We ran r2SCAN+rVV10 on UIrS4 (space group P2/m) and found that its layer spacing in the crystal is 5.91 Å and its shortest contact between layers is 3.60 Å.